Computed values

tetragonal Tl2CsBr2Cl in I4/mmm | r2SCAN+rVV10 shifted to the HSE06 gap | refractive index at 589 nm (across c): 2.08 | refractive index at 589 nm (along c): 2.02
monoclinic LaSe2O6 in P21/c | r2SCAN shifted to the HSE06 gap | refractive index at 589 nm (nearly perpendicular to the ab plane): 0.42 | refractive index at 589 nm (along b): 2.00 | refractive index at 589 nm (at 4° from a): 2.10
triclinic MoSr3O6 in P1 | r2SCAN shifted to the HSE06 gap | refractive index at 589 nm (at 53° from b): 2.15 | refractive index at 589 nm (at 25° from a): 2.17 | refractive index at 589 nm (at 23° from c): 2.17
monoclinic AmBeRbF6 in P21/m | r2SCAN shifted to the HSE06 gap | refractive index at 589 nm (at 45° from a): 1.48 | refractive index at 589 nm (at 23° from c): 1.48 | refractive index at 589 nm (along b): 1.49
rhombohedral UAcCa2O6 in R3 | r2SCAN+U shifted to the HSE06 gap | refractive index at 589 nm (across c): 1.97 | refractive index at 589 nm (along c): 1.96
tetragonal N2H8VO8P2 in P4bm | r2SCAN+U+rVV10 shifted to the HSE06 gap | refractive index at 589 nm (across c): 1.61 | refractive index at 589 nm (along c): 1.70
triclinic LaSe2F in P-1 | r2SCAN shifted to the HSE06 gap | refractive index at 589 nm (at 18° from a): 2.40 | refractive index at 589 nm (at 24° from b): 2.69 | refractive index at 589 nm (at 35° from c): 2.92
orthorhombic CuRbH2 in Fddd | r2SCAN shifted to the HSE06 gap | refractive index at 589 nm (along a): 2.42 | refractive index at 589 nm (along b): 1.95 | refractive index at 589 nm (along c): 1.94
orthorhombic InAg3Ba3Te6 in Cmc21 | r2SCAN+rVV10 shifted to the HSE06 gap | refractive index at 589 nm (along a): 3.27 | refractive index at 589 nm (along b): 3.28 | refractive index at 589 nm (along c): 3.32
monoclinic PuCoPb2O8 in P2/m | r2SCAN shifted to the HSE06 gap | refractive index at 589 nm (at 41° from a): 2.45 | refractive index at 589 nm (at 41° from c): 2.53 | refractive index at 589 nm (along b): 2.87
triclinic Mo2RuS4 in P-1 | r2SCAN shifted to the HSE06 gap | refractive index at 589 nm (nearly perpendicular to the ab plane): 3.77 | refractive index at 589 nm (at 35° from a): 4.84 | refractive index at 589 nm (at 40° from b): 4.97
TeSe2 in C2 | r2SCAN+rVV10 shifted to the HSE06 gap | refractive index at 589 nm (along b): 4.10 | refractive index at 589 nm (at 18° from a): 4.16 | refractive index at 589 nm (at 19° from c): 5.29
tetragonal Sc2Ba3S6 in I4/mmm | r2SCAN+rVV10 shifted to the HSE06 gap | refractive index at 589 nm (across c): 2.48 | refractive index at 589 nm (along c): 2.39
monoclinic FePO4 in Pc | r2SCAN+U shifted to the HSE06 gap | refractive index at 589 nm (at 41° from c): 1.67 | refractive index at 589 nm (at 45° from a): 1.69 | refractive index at 589 nm (along b): 1.69 [expt.: FePO4 (heterosite, Pnma): refractive index 1.91 (at 589 nm, greatest principal value, natural mineral, may contain Mn)]
C20H18I2N2O6Pd in P-1 | r2SCAN+rVV10 shifted to the HSE06 gap | refractive index at 589 nm (at 45° from a): 1.59 | refractive index at 589 nm (at 37° from b): 2.03 | refractive index at 589 nm (at 32° from c): 2.14
orthorhombic PuCrIn2O8 in Cmmm | r2SCAN shifted to the HSE06 gap | refractive index at 589 nm (along a): 2.79 | refractive index at 589 nm (along b): 2.21 | refractive index at 589 nm (along c): 3.03
orthorhombic CaSO4 in Pmn21 | r2SCAN shifted to the HSE06 gap | refractive index at 589 nm (along a): 1.62 | refractive index at 589 nm (along b): 1.64 | refractive index at 589 nm (along c): 1.63 [expt.: CaSO4 (γ (soluble anhydrite), P6222): refractive index 1.546 (at 589 nm, along c); CaSO4 (γ-anhydrite (soluble anhydrite, anhydrite III), hexagonal, P6222): refractive index 1.5 (at 589 nm, in the basal plane, varies with preparation)]
rhombohedral Re6Sr2S11 in R-3c | r2SCAN shifted to the HSE06 gap | refractive index at 589 nm (across c): 3.48 | refractive index at 589 nm (along c): 3.73
tetragonal SrAs4 in P41212 | r2SCAN+rVV10 shifted to the HSE06 gap | refractive index at 589 nm (across c): 3.68 | refractive index at 589 nm (along c): 3.97
orthorhombic TiP4O12 in Pbcn | r2SCAN shifted to the HSE06 gap | refractive index at 589 nm (along a): 1.67 | refractive index at 589 nm (along b): 1.63 | refractive index at 589 nm (along c): 1.72
rhombohedral CdTl3Na3Cl8 in R-3m | r2SCAN+rVV10 shifted to the HSE06 gap | refractive index at 589 nm (across c): 1.86 | refractive index at 589 nm (along c): 1.93
monoclinic CuF2 in P21/c | r2SCAN shifted to the HSE06 gap | refractive index at 589 nm (perpendicular to the bc plane): 1.57 | refractive index at 589 nm (along b): 1.67 | refractive index at 589 nm (along c): 1.70
orthorhombic PtZnCuO4 in Imma | r2SCAN shifted to the HSE06 gap | refractive index at 589 nm (along a): 2.49 | refractive index at 589 nm (along b): 2.57 | refractive index at 589 nm (along c): 2.40
trigonal VScNaBr6 in P-31c | r2SCAN+U+rVV10 shifted to the HSE06 gap | refractive index at 589 nm (across c): 1.98 | refractive index at 589 nm (along c): 1.93
rhombohedral VBe2BaF8 in R-3 | r2SCAN+U shifted to the HSE06 gap | refractive index at 589 nm (across c): 1.49 | refractive index at 589 nm (along c): 1.48
LiHfON in P4/mmm | r2SCAN shifted to the HSE06 gap | refractive index at 589 nm (across c): 2.17 | refractive index at 589 nm (along c): 2.32
LiHgPaCl6 in P-31c | r2SCAN+rVV10 shifted to the HSE06 gap | refractive index at 589 nm (across c): 1.93 | refractive index at 589 nm (along c): 2.11
C15H12ClNO5 in P-1 | r2SCAN+rVV10 shifted to the HSE06 gap | refractive index at 589 nm (at 40° from c): 1.52 | refractive index at 589 nm (at 35° from a): 1.99 | refractive index at 589 nm (at 50° from c): 2.05
orthorhombic Cu2SrS2 in Pnma | r2SCAN shifted to the HSE06 gap | refractive index at 589 nm (along a): 2.87 | refractive index at 589 nm (along b): 2.93 | refractive index at 589 nm (along c): 3.04
Tl2InSbBr6 in R3 | r2SCAN shifted to the HSE06 gap + SOC | refractive index at 589 nm (across c): 2.86 | refractive index at 589 nm (along c): 2.76
triclinic YPSe2S2 in P-1 | r2SCAN+rVV10 shifted to the HSE06 gap | refractive index at 589 nm (nearly perpendicular to the ab plane): 2.39 | refractive index at 589 nm (at 45° from a): 2.60 | refractive index at 589 nm (at 35° from b): 2.64
monoclinic Rh2KRb3O6 in C2/m | r2SCAN shifted to the HSE06 gap | refractive index at 589 nm (nearly perpendicular to the ab plane): 1.67 | refractive index at 589 nm (at 10° from a): 2.12 | refractive index at 589 nm (along b): 3.24